DFT results

CsMnAs [No. 129] | r2SCAN+rVV10 | energy above the hull (EAH): 0.0 meV atom⁻¹ | atomisation energy per atom: 3.11 eV atom⁻¹ | density ρ: 5.16 g/cm^3
CdPoAt [No. 12] | r2SCAN+rVV10 | energy above the hull (EAH): 25 meV atom⁻¹ | density ρ: 7.38 g/cm^3 | formation energy with SOC: -0.251 eV atom⁻¹
C14H10CuO4 [P21/c] | r2SCAN+rVV10 | energy above the hull (EAH): 277 meV atom⁻¹ | atomisation energy per atom: 5.25 eV atom⁻¹ | density ρ: 1.81 g/cm^3
AgB4O6F [No. 5] | r2SCAN+rVV10 | energy above the hull (EAH): 15 meV atom⁻¹ | atomisation energy per atom: 6.22 eV atom⁻¹ | density ρ: 3.32 g/cm^3
HoSF [No. 129] | r2SCAN (remark: 4f levels left out) | energy above the hull (EAH): 0.0 meV atom⁻¹ | density ρ: 7.56 g/cm^3 [observed: density = 7.46 g/cm³ (tetragonal PbFCl type, X-ray density)]
Cs3K2AuBi2 [No. 166] | r2SCAN+rVV10 | energy above the hull (EAH): 0.0 meV atom⁻¹ | atomisation energy per atom: 2.20 eV atom⁻¹ | density ρ: 5.43 g/cm^3 | formation energy with SOC: -0.552 eV atom⁻¹
Na3UI2Cl6 [No. 12] | r2SCAN+U | energy above the hull (EAH): 85 meV atom⁻¹ | density ρ: 3.33 g/cm^3
Sr5Bi3N [No. 140] | r2SCAN+rVV10 | energy above the hull (EAH): 42 meV atom⁻¹ | atomisation energy per atom: 3.50 eV atom⁻¹ | density ρ: 5.95 g/cm^3 | formation energy with SOC: -1.026 eV atom⁻¹
SrMoO4 [C2/m] | r2SCAN | energy above the hull (EAH): 100 meV atom⁻¹ | atomisation energy per atom: 5.80 eV atom⁻¹ | density ρ: 3.61 g/cm^3 [observed: SrMoO4 (scheelite, I41/a): density = 4.662 g/cm³]
InSb2O4Cl [No. 123] | r2SCAN | energy above the hull (EAH): 16 meV atom⁻¹ | atomisation energy per atom: 4.02 eV atom⁻¹ | density ρ: 6.27 g/cm^3 | formation energy with SOC: -1.489 eV atom⁻¹
FrPd2F5 [No. 74] | r2SCAN | energy above the hull (EAH): 0.0 meV atom⁻¹ | density ρ: 6.23 g/cm^3 | formation energy with SOC: -1.858 eV atom⁻¹
CsGaHP3O10 [No. 13] | r2SCAN | energy above the hull (EAH): 0.0 meV atom⁻¹ | atomisation energy per atom: 5.05 eV atom⁻¹ | density ρ: 3.27 g/cm^3 [observed: CsGaHP3O10 (orthorhombic): density = 3.302 g/cm³ (calculated from X-ray cell)]
NaCrPuO6 [No. 14] | r2SCAN | energy above the hull (EAH): 12 meV atom⁻¹ | atomisation energy per atom: 5.14 eV atom⁻¹ | density ρ: 5.33 g/cm^3 | formation energy with SOC: -2.396 eV atom⁻¹
MgHg3Br8 [R-3m] | r2SCAN+rVV10 | energy above the hull (EAH): 24 meV atom⁻¹ | atomisation energy per atom: 2.14 eV atom⁻¹ | density ρ: 6.07 g/cm^3 | formation energy with SOC: -0.803 eV atom⁻¹
CaZn2(PO4)2 [P-1] | r2SCAN | energy above the hull (EAH): 0.0 meV atom⁻¹ | atomisation energy per atom: 5.14 eV atom⁻¹ | density ρ: 3.64 g/cm^3
CaRuF6 [R-3] | r2SCAN | energy above the hull (EAH): 0.0 meV atom⁻¹ | atomisation energy per atom: 4.55 eV atom⁻¹ | density ρ: 3.54 g/cm^3
C13H9FN2O4 [No. 4] | r2SCAN+rVV10 | energy above the hull (EAH): 237 meV atom⁻¹ | atomisation energy per atom: 5.30 eV atom⁻¹ | density ρ: 1.67 g/cm^3
Tl2HCl3 [No. 2] | r2SCAN+rVV10 | energy above the hull (EAH): 40 meV atom⁻¹ | atomisation energy per atom: 2.81 eV atom⁻¹ | density ρ: 5.13 g/cm^3 | formation energy with SOC: -0.925 eV atom⁻¹
NdSmBr5 [No. 11] | r2SCAN+rVV10 (remark: 4f levels left out) | energy above the hull (EAH): 0.0 meV atom⁻¹ | density ρ: 5.46 g/cm^3 | total mag. moment w/o 4f contribution: 0.00 μB per formula unit
BaHgSnSe4 [No. 40] | r2SCAN+rVV10 | energy above the hull (EAH): 0.0 meV atom⁻¹ | atomisation energy per atom: 3.45 eV atom⁻¹ | density ρ: 5.85 g/cm^3 | formation energy with SOC: -0.988 eV atom⁻¹ [observed: BaHgSnSe4 (orthorhombic): density = 5.918 g/cm³ (calculated from X-ray cell)]
CsSb2F7 [C2/c] | r2SCAN | energy above the hull (EAH): 0.0 meV atom⁻¹ | atomisation energy per atom: 3.85 eV atom⁻¹ | density ρ: 4.62 g/cm^3 | formation energy with SOC: -2.651 eV atom⁻¹
Na(C2H5O2N)(NO3) [No. 9] | r2SCAN | energy above the hull (EAH): 343 meV atom⁻¹ | atomisation energy per atom: 4.19 eV atom⁻¹ | density ρ: 1.80 g/cm^3
Rb2PrSmSe4 [No. 10] | r2SCAN+rVV10 (remark: 4f levels left out) | energy above the hull (EAH): 2 meV atom⁻¹ | density ρ: 5.04 g/cm^3
Rb2CeErSe4 [P2/m] | r2SCAN+rVV10 (remark: 4f levels left out) | energy above the hull (EAH): 10 meV atom⁻¹ | density ρ: 5.29 g/cm^3 | total magnetic moment without the Er 4f contribution: 0.00 μB per formula unit
InRuF6 [R-3] | r2SCAN | energy above the hull (EAH): 28 meV atom⁻¹ | atomisation energy per atom: 4.05 eV atom⁻¹ | density ρ: 5.10 g/cm^3
Mn3V(PO4)4 [No. 6] | r2SCAN+U | energy above the hull (EAH): 39 meV atom⁻¹ | density ρ: 3.57 g/cm^3
KCaHgCl5 [No. 15] | r2SCAN+rVV10 | energy above the hull (EAH): 52 meV atom⁻¹ | atomisation energy per atom: 3.22 eV atom⁻¹ | density ρ: 3.20 g/cm^3 | formation energy with SOC: -1.913 eV atom⁻¹
KAgPu2Cl8 [P2/m] | r2SCAN+rVV10 | energy above the hull (EAH): 88 meV atom⁻¹ | atomisation energy per atom: 3.93 eV atom⁻¹ | density ρ: 4.33 g/cm^3 | formation energy with SOC: -2.082 eV atom⁻¹
Li2YNpF8 [No. 82] | r2SCAN | energy above the hull (EAH): 31 meV atom⁻¹ | atomisation energy per atom: 5.49 eV atom⁻¹ | density ρ: 5.37 g/cm^3 | formation energy with SOC: -3.911 eV atom⁻¹
Li3Sr2Br7 [Cmc21] | r2SCAN+rVV10 | energy above the hull (EAH): 75 meV atom⁻¹ | atomisation energy per atom: 3.60 eV atom⁻¹ | density ρ: 3.54 g/cm^3
Na4Bi3InTe8 [No. 166] | r2SCAN+rVV10 | energy above the hull (EAH): 12 meV atom⁻¹ | atomisation energy per atom: 2.83 eV atom⁻¹ | density ρ: 6.08 g/cm^3 | formation energy with SOC: -0.603 eV atom⁻¹
Cs2MoBrCl6 [No. 2] | r2SCAN+U+rVV10 | energy above the hull (EAH): 117 meV atom⁻¹ | density ρ: 3.44 g/cm^3